{"formula": "uranium(IV) oxysulfide", "sg": "P4/nmm", "case": "P_S defect, 1 in every 8 substituted", "xc": "PBEsol", "length of lattice vector a [Å]": 3.736, "unit cell dimension c [Å]": 6.613, "avg. dopant–NN distance (13 neighbors) [Å]": 3.015, "volume change per atom [%]": -0.362}
{"formula": "AlAg2Sr2", "sg": "Fdd2", "xc": "r2SCAN", "EFG Vzz (Al) [×10²¹ V/m²]": -0.77, "EFG asymmetry parameter η at the Al site": 0.86, "absolute value of the nuclear quadrupole coupling constant of aluminum [MHz]": 2.74, "highest pure quadrupole resonance frequency of aluminum [MHz]": 0.743}
{"formula": "Fm-3m LiF(100) on Pnma P2O5(100)", "xc": "r2SCAN+rVV10 with HSE06 band edges", "band offset VBM(LiF) − VBM(P2O5) [eV]": 1.75, "band offset CBM(LiF) − CBM(P2O5) [eV]": 5.99}
{"formula": "RhCoLa2N", "sg": "P4/mmm", "xc": "r2SCAN", "unscreened Drude ħω_p [eV]": 2.82, "minimum Drude plasma frequency over polarization directions [eV]": 2.05, "lowest-energy plasmon [eV]": 10.97, "solar absorptance of an opaque sample [%]": 46, "luminous transmittance T_lum for a 10 nm thin film [%]": 25, "spectral extent of optical hyperbolicity [eV]": 0.00}
{"formula": "CaSi contact on Si(100), with Ga segregation", "xc": "r2SCAN", "interfacial energy [J m-2]": 0.53}
{"formula": "Y8SiTe3Se3", "sg": "R-3m", "case": "neutral v_Te defect, Te-rich", "xc": "r2SCAN+rVV10", "defect formation energy [eV]": 4.02}
{"formula": "In4Ga2N5As", "sg": "P3m1", "xc": "PBEsol", "lowest zone-center optical phonon frequency (negative if imaginary) [cm^-1]": 22.43}
{"formula": "C4H3N3", "sg": "Pc", "case": "+4.5% uniaxial strain parallel to [001]", "xc": "r2SCAN+D3(BJ)", "E_strain [meV per atom]": 2.834, "uniaxial stress σ (positive in tension) [GPa]": 1.757}
{"formula": "AlIn2Sc3N6", "sg": "Amm2", "xc": "BEEF-vdW", "average volume per atom [A^3/atom]": 11.7}
{"formula": "SrMgF4", "sg": "Cmc21", "case": "interstitial Sr", "xc": "DD-RSH-CAM", "remark": "further charges may be stable", "(+/0) level relative to the valence band maximum [eV]": 11.75, "(+/0) level's depth below the conduction band minimum [eV]": 1.62}
{"formula": "Ta2YLaO8", "sg": "Cm", "case": "2/2 superlattice", "xc": "r2SCAN", "formation energy per atom [eV per atom]": -3.53}
{"formula": "GaPtNiMg", "sg": "I-4m2", "xc": "r2SCAN", "maximum ρλ over the transport axes [×10⁻¹⁶ Ω m²]": 17.4}
{"formula": "Sn8Ir6Fe4Ta7Ti", "sg": "P-4m2", "case": "double counting: fixed, bands: r2scan, kelvin: 600", "xc": "r2SCAN+DMFT at 600 K with a fixed double counting, paramagnetic", "band gap of the paramagnetic state from DMFT [eV]": 0.0, "largest long-lived local moment of the paramagnet along a single axis from dynamical mean-field theory [μ_B]": 0.66, "maximum root-mean-square z component of the instantaneous local moment in DMFT [μ_B]": 1.78}
{"formula": "C12H8Br2FeN4", "sg": "Pnnm", "xc": "r2SCAN+rVV10", "calculated minimum vertical gap between the valence and conduction bands [eV]": 1.09}
{"formula": "Tb4Gd3CaN8", "sg": "R-3m", "xc": "r2SCAN", "remark": "4f moments left out", "magnetic moment [Bohr magnetons per atom]": 1.25}
{"formula": "Ga2MgSe2Te2", "sg": "C2", "xc": "r2SCAN", "lowest zone-center optical phonon frequency (negative if imaginary) [cm^-1]": 62.07, "mean clamped-ion dielectric constant": 6.755, "n_avg (long-wavelength limit, mean over directions)": 2.599}
{"formula": "Ru2LaSi", "sg": "Cmcm", "xc": "r2SCAN", "shear modulus [GPa]": 50.9, "modulus of elasticity [GPa]": 136, "lateral contraction ratio ν": 0.34, "crystallographic density Dx [g cm⁻³]": 8.06, "inverse volume compressibility [GPa]": 140, "universal anisotropy": 0.65}
{"formula": "K3Na4Si3(BF4)F18", "sg": "Imm2", "xc": "r2SCAN", "distance between the nearest boron and fluorine atoms [Å]": 1.40, "distance between the nearest silicon and fluorine atoms [Å]": 1.66, "distance between the nearest sodium and fluorine atoms [Å]": 2.21, "distance between the nearest potassium and fluorine atoms [Å]": 2.74}
{"formula": "Zr2AlC MAX phase", "sg": "P63/mmc", "xc": "r2SCAN", "calculated band-gap energy [eV]": 0.00}
{"formula": "Ca2LaSbN", "sg": "P4/mmm", "xc": "r2SCAN", "La 5d orbital occupancy per atom": 2.2, "centroid of the occupied La 5d PDOS (EF = 0) [eV]": -2.96, "La 4f orbital occupancy per atom": 0.2, "centroid of the occupied La 4f PDOS (EF = 0) [eV]": -2.66, "Sb 5s orbital occupancy per atom": 1.6, "centroid of the occupied Sb 5s PDOS (EF = 0) [eV]": -10.11}
{"formula": "Ga2ZnFe5", "sg": "I4/mmm", "xc": "r2SCAN", "Fe 3d orbital occupancy per atom": 6.8, "centroid of the occupied Fe 3d PDOS (EF = 0) [eV]": -2.74, "Zn 3d orbital occupancy per atom": 9.9, "centroid of the occupied Zn 3d PDOS (EF = 0) [eV]": -7.95, "Ga 4s orbital occupancy per atom": 1.4, "centroid of the occupied Ga 4s PDOS (EF = 0) [eV]": -7.54}
{"formula": "LaSb3", "sg": "Pm-3m", "xc": "r2SCAN+rVV10", "centroid of the occupied Sb 5p PDOS (EF = 0) [eV]": -2.91}
{"formula": "SrGe7P12", "sg": "R-3", "case": "T = 300 K", "xc": "r2SCAN", "a-axis lattice thermal conductivity [W/m·K]": 1.0, "lattice contribution to the b-axis thermal conductivity [W/m·K]": 1.0, "lattice thermal conductivity along [001] [W/m·K]": 0.71}
{"formula": "C15 Mo2Zr", "sg": "Fd-3m", "xc": "r2SCAN", "unscreened plasma frequency [eV]": 5.1, "square root of the mean-square Fermi velocity [×10⁶ m/s]": 0.60, "total DOS at the Fermi level (both spins) [per eV per atom]": 0.50, "λ": 0.29, "transport electron-phonon coupling constant": 0.30, "median phonon energy weighted by α_tr²F(ω)/ω [meV]": 21}